Calculated properties

When the cesium silver palladium iodide Cs2AgPdI5 (Pmm2) is calculated with r2SCAN+rVV10, averaged at 300 K, the average hole effective mass is 1.91 m_0.

We ran r2SCAN+D4, averaged at 300 K on WS$_4$ (C2, no. 5) and found that its average hole effective mass is 1.68 m_0.

We ran r2SCAN, averaged at 300 K on BaPtV$_2$O$_8$ (C2/m, no. 12) and found that its average hole effective mass is 2.45 m_0.

We ran a calculation of effective masses (r2SCAN on HSE06's structure, without spin-orbit coupling) on CuSi$_2$P$_3$ (Cc, no. 9) and found that its average hole effective mass is 0.60 m_0, its m*$_{DOS}$,e is 0.80 m_0, its lightest principal electron mass is 0.17 m_0, its m*$_e$ along the heaviest axis is 4.98 m_0, its vertical energy gap from the conduction band edge to the next band up is 0.74 eV and its hole DOS mass is 1.33 m_0.